Computed values

r²SCAN+D3(BJ)-ATM gives As2Mg2Sc (P-3m1) a cell volume V of 102.4 Å³ and a number of atoms in the cell of 5.
r2SCAN predicts that BaSrZn4 (Immm) has a cell volume V of 319.3 Å³ and a number of formula units Z of 2.
r²SCAN+rVV10 predicts that FNb2NdO6 (Imma) has a cell volume V of 568.0 Å³, a number of formula units Z of 4 and a volume per atom of 14.20 Å³.
MACE-MPA-0+D3(BJ) (machine-learned potential) gives GaInP2 (Pmn2_1) a cell volume V (8 atoms) of 184.2 Å³.